Computed values

1. Rb2YPuTe4 [P2/m]: r²SCAN+rVV10 shifted to the HSE06 gap theoretical absorption onset energy minus bandgap 0.54 eV, photon energy at which the direct absorption coefficient reaches 10 μm⁻¹ 3.15 eV, coefficient of direct absorption for 589 nm light 0.41 per μm, ideal solar cell efficiency for a 0.5 μm thick absorber with direct absorption only 13.0 %